Compound & Space group & Method & Result \\
\hline
tetragonal Ge4 La2 Mn1 Rh3 & P-4m2 & r2SCAN & Rh 4d orbital occupancy per atom 8.4; Rh 4d-band center vs. EF (occupied states) -2.60 eV; Ge 4s orbital occupancy per atom 1.4; Ge 4s-band center vs. EF (occupied states) -8.93 eV; Ge 4p orbital occupancy per atom 2.8; Ge 4p-band center vs. EF (occupied states) -3.13 eV \\
Sr2In7Ga & P-4m2 & r2SCAN & Ga 4p orbital occupancy per atom 2.1; Ga 4p-band center vs. EF (occupied states) -3.07 eV \\
orthorhombic Cs2 Po1 S2 & Cmc21 & r2SCAN+rVV10 & Cs 5p orbital occupancy per atom 6.0; mean energy of the filled cesium 5p states measured from the valence band edge -8.34 eV; Po 6p orbital occupancy per atom 3.7; S 3p orbital occupancy per atom 4.9; mean energy of the filled sulfur 3p states measured from the valence band edge -1.79 eV \\
U2H2Br3Cl & P3m1 & r2SCAN+rVV10 & U 6d orbital occupancy per atom 1.9; U 5f orbital occupancy per atom 3.2; mean energy of the filled uranium 5f states measured from the valence band edge -0.32 eV; H 1s orbital occupancy per atom 1.1; mean energy of the filled hydrogen 1s states measured from the valence band edge -4.46 eV; Br 4p orbital occupancy per atom 5.2 \\
monoclinic Co3 F4 O2 & C2/m & r2SCAN+U & Co 3d orbital occupancy per atom 6.9; mean energy of the filled cobalt 3d states measured from the valence band edge -4.03 eV; O 2p orbital occupancy per atom 5.0; mean energy of the filled oxygen 2p states measured from the valence band edge -2.96 eV; F 2p orbital occupancy per atom 5.7; mean energy of the filled fluorine 2p states measured from the valence band edge -4.75 eV \\
monoclinic dicalcium silicate & C2/c & r2SCAN & Si 3p orbital occupancy per atom 0.9; mean energy of the filled silicon 3p states measured from the valence band edge -3.79 eV; O 2p orbital occupancy per atom 5.3; mean energy of the filled oxygen 2p states measured from the valence band edge -2.26 eV \\
orthorhombic As4 S1 Y5 & Immm & r2SCAN & Y 4d orbital occupancy per atom 2.0; As 4s orbital occupancy per atom 1.5; As 4s-band center vs. EF (occupied states) -11.07 eV; As 4p orbital occupancy per atom 4.0; As 4p-band center vs. EF (occupied states) -2.98 eV; S 3p orbital occupancy per atom 4.8 \\
monoclinic Sc5 Se5 Te1 & C2/m & r2SCAN & Se 4p orbital occupancy per atom 4.8; Se 4p-band center vs. EF (occupied states) -4.35 eV \\
Hg & R-3m & r2SCAN & Hg 5d orbital occupancy per atom 10; Hg 5d-band center vs. EF (occupied states) -7.15 eV \\
orthorhombic Ag1 F5 Ti1 & Immm & r2SCAN & Ag 4d orbital occupancy per atom 9.9; mean energy of the filled silver 4d states measured from the valence band edge -0.75 eV; Ti 3d orbital occupancy per atom 1.7; mean energy of the filled titanium 3d states measured from the valence band edge -5.58 eV; F 2p orbital occupancy per atom 5.5; mean energy of the filled fluorine 2p states measured from the valence band edge -4.53 eV \\
hexagonal Ga3 La2 Mg6 & P-62m & r2SCAN & Ga 4p orbital occupancy per atom 3.2; Ga 4p-band center vs. EF (occupied states) -1.59 eV \\
monoclinic C16H14CaN2O4 & C2/c & r2SCAN+rVV10 & H 1s orbital occupancy per atom 0.7; mean energy of the filled hydrogen 1s states measured from the valence band edge -5.35 eV \\
monoclinic copper uranate & P21/c & r2SCAN+U & Cu 3d orbital occupancy per atom 9.1; mean energy of the filled copper 3d states measured from the valence band edge -3.39 eV; U 6d orbital occupancy per atom 1.7; mean energy of the filled uranium 6d states measured from the valence band edge -3.57 eV; U 5f orbital occupancy per atom 2.5; mean energy of the filled uranium 5f states measured from the valence band edge -2.12 eV \\
RbSn2VF8 & P-1 & r2SCAN+U+rVV10 & Rb 4p orbital occupancy per atom 6.0; mean energy of the filled rubidium 4p states measured from the valence band edge -9.82 eV; Sn 5s orbital occupancy per atom 1.7; mean energy of the filled tin 5s states measured from the valence band edge -3.91 eV; Sn 5p orbital occupancy per atom 0.9; mean energy of the filled tin 5p states measured from the valence band edge -4.21 eV \\
trigonal Cd1 I6 Rb1 Sb1 & P312 & r2SCAN+rVV10 & Rb 4p orbital occupancy per atom 6.0; mean energy of the filled rubidium 4p states measured from the valence band edge -10.06 eV; Cd 4d orbital occupancy per atom 10; mean energy of the filled cadmium 4d states measured from the valence band edge -7.81 eV; Sb 5s orbital occupancy per atom 2.0; mean energy of the filled antimony 5s states measured from the valence band edge -7.88 eV \\
Y4CoTe & Pnma & r2SCAN & Y 4d orbital occupancy per atom 2.2; Y 4d-band center vs. EF (occupied states) -1.56 eV; Co 3d orbital occupancy per atom 7.8; Co 3d-band center vs. EF (occupied states) -1.92 eV; Te 5s orbital occupancy per atom 1.6; Te 5s-band center vs. EF (occupied states) -12.49 eV \\